DFT results

Calculations on Ba2CuCl4I2 (space group I4/mmm) with DFT (PBEsol) yield a unit cell volume of 589.0 Å³ and a number of atoms in the cell of 18.
With DFT (r2SCAN), we obtain for FrSmSe2O8 (space group No. 147) a cell volume V of 244.7 Å³ and a number of formula units Z of 1.
Calculations on Ga4Te2SeS (space group Cm) with PBE+D3(BJ) yield a unit-cell volume of 424.2 Å³, a number of formula units Z of 2 and a volume per atom of 26.51 Å³.
Calculations on MnRu2Sn (space group R-3m) with hybrid DFT (HSE06) yield a unit-cell volume (hexagonal axes, Z = 3) of 179.9 Å³ and a volume per atom of 14.99 Å³.